{"formula": "AgI", "sg": "Cm", "observed": "AgI (phase not stated): band gap 2.8 eV (298 K)", "xc": "r2SCAN", "calculated E_gap [eV]": 1.73}
{"formula": "Hg3K5", "sg": "P63/mcm", "xc": "r2SCAN+rVV10", "formation enthalpy [eV atom⁻¹]": -0.14}
{"formula": "Ba2O6ScV", "sg": "Fm-3m", "xc": "r2SCAN+rVV10", "calculated smallest direct band-gap energy E_g,dir [eV]": 1.73}
{"formula": "NaCl-type PSc", "xc": "PBEsol", "density of electronic states g(E) within roughly 0.2 eV on either side of the Fermi level [states/eV per atom]": 0.132, "ħω_p (directional average) [eV]": 3.237, "direction-averaged ρλ [10⁻¹⁶ Ω m²]": 35.32}
{"formula": "HfS2Se2Sn", "sg": "P2/m", "case": "sheet, 2-layer stack", "xc": "PET-OMAD-S+D3(BJ) (machine-learned potential)", "cleavage energy E_cl [J/m2]": 0.60}
{"formula": "LuN2Ti", "sg": "P4/mmm", "xc": "PBEsol", "v_L (polycrystal) [km s⁻¹]": 7.034, "polycrystalline shear wave velocity [km s⁻¹]": 4.328, "Debye temperature from elastic wave velocities [K]": 636.6}
{"formula": "DyLaOSe2", "sg": "P4/nmm", "xc": "r2SCAN", "average volume per atom [Å3/atom]": 24.2}
{"formula": "antifluorite GeMg2", "case": "pressurized to 2 GPa", "observed": "GeMg2 (Fm-3m) at ambient pressure: hole mass 0.31 m_e", "xc": "PBE", "directional harmonic mean hole mass ⟨1/m_h*⟩⁻¹ [m_0]": 0.122}
{"formula": "AsBH2", "sg": "P3m1", "xc": "r2SCAN", "average volume per atom [Å3/atom]": 12.9}
{"formula": "I3NaSc", "sg": "P6322", "xc": "r2SCAN+rVV10", "plasma energy (minimum over polarisation directions) [eV]": 0.80, "solar absorptance α_s (flat surface) [%]": 82}
{"formula": "PtRu2W", "sg": "Fm-3m", "xc": "PBEsol", "average volume per atom [Å3/atom]": 14.5}
{"formula": "Au2HoPd4Tl", "sg": "I4/mmm", "xc": "vdW-DF3-opt2", "average volume per atom [Å3/atom]": 17.3}
{"formula": "AgC4N3", "sg": "P-1", "xc": "r2SCAN+D4", "volumetric mass density [g cm⁻³]": 2.76}
{"formula": "cotunnite-type CaCl2", "sg": "Pnma", "observed": "CaCl2 (deformed rutile, Pnnm): static permittivity 10.5", "xc": "r2SCAN+rVV10", "static dielectric constant": 12.8}
{"formula": "CEuO3", "sg": "Pmmn", "xc": "r2SCAN", "formation enthalpy [eV atom⁻¹]": -2.31}
{"formula": "Cl4PbSn", "sg": "P21/m", "xc": "r2SCAN+rVV10", "lowest zone-center optical phonon frequency [cm^-1]": -18, "highest zone-centre phonon wavenumber with the longitudinal-optical (LO) correction [cm^-1]": 253}
{"formula": "Ba2CuHgO4", "sg": "P4/mmm", "xc": "r2SCAN", "average volume per atom [Å3/atom]": 18.2}
{"formula": "Fe2O13P2V2", "sg": "C2", "xc": "r2SCAN+U", "calculated E_gap [eV]": 2.74}
{"formula": "CaSi", "case": "(001) film, thickness of about 10 Å, with substitution of the outermost Ca by Sr", "xc": "PBEsol", "work function φ [eV]": 2.82}
{"formula": "MgPt2Cu", "sg": "Fm-3m", "xc": "PBE", "calculated E_gap [eV]": 0.00}
{"formula": "Cd2TaO3(BO3)", "sg": "Cmcm", "xc": "DD-r2SCANH with spin-orbit coupling", "calculated E_gap [eV]": 4.65}
{"formula": "ordered CuIn0.5Al0.5O2", "sg": "P-3m1", "xc": "PBE", "a-axis lattice constant [Å]": 3.111, "c lattice constant [Å]": 11.67, "volumetric mass density [g cm⁻³]": 5.654, "average nearest-neighbor distance ⟨d_NN⟩ [Å]": 1.920, "shortest nearest-neighbor distance [Å]": 1.863}
{"formula": "H2Ti", "sg": "P42/mnm", "xc": "PW91", "density of electronic states g(E) within roughly 0.2 eV on either side of the Fermi level [states/eV per atom]": 0.338}
{"formula": "zinc-blende BP", "sg": "F-43m", "case": "under uniaxial strain of +0.5% in the [111] direction", "xc": "GFN1-xTB (tight binding)", "elastic strain energy [meV per atom]": 0.334, "axial stress under uniaxial loading (tensile positive) [GPa]": 1.791}
{"formula": "NbCoNi", "sg": "Imma", "xc": "r2SCAN", "largest atomic magnetic moment [μ_B]": 1.60, "saturation magnetic polarisation J_s [T]": 0.71, "abs(P(E_F)) [%]": 16, "energetic preference for ferromagnetism over the lowest-lying alternative ordering [meV per magnetic atom]": 11}
{"formula": "TaZrTe2S2", "sg": "P2/m", "xc": "r2SCAN+rVV10", "remark": "doubtful: it includes the strain energy of another functional's geometry", "formation enthalpy [eV atom⁻¹]": -1.07}
{"formula": "Mg2Sb2Sr", "sg": "P-3m1", "xc": "PBEsol", "min. optical phonon freq. at Γ (imag. as negative) [cm^-1]": 74.51, "lattice thermal conductivity (κ_xx + κ_yy + κ_zz)/3 at room temperature [W m⁻¹ K⁻¹]": 6.378, "lattice thermal conductivity κ_⊥ (normal to c) at room temperature [W m⁻¹ K⁻¹]": 6.492, "lattice thermal conductivity κ_L along c at room temperature [W m⁻¹ K⁻¹]": 6.149, "Tr(κ_L)/3 at room temperature with zero isotopic mass variance [W m⁻¹ K⁻¹]": 6.478}
{"formula": "AlCu2Ni", "sg": "F-43m", "xc": "PBEsol", "remark": "without LO-TO splitting", "highest phonon wavenumber at q = 0 (without LO–TO splitting) [cm^-1]": 316}
{"formula": "CoCuGa2", "sg": "Fm-3m", "xc": "r2SCAN", "average volume per atom [Å3/atom]": 12.4}
{"formula": "Fe4Li3MnO8", "sg": "P1", "xc": "r2SCAN+U", "volumetric mass density [g cm⁻³]": 3.84, "E_compound − E_competing phases [meV per atom]": 43}
{"formula": "MgNa2Sn", "sg": "P63/mmc", "xc": "r2SCAN", "formation enthalpy [eV atom⁻¹]": -0.28}
{"formula": "Sr2TiO4", "sg": "Pnma", "case": "(010) surface", "xc": "r2SCAN", "surface energy [J/m2]": 0.82}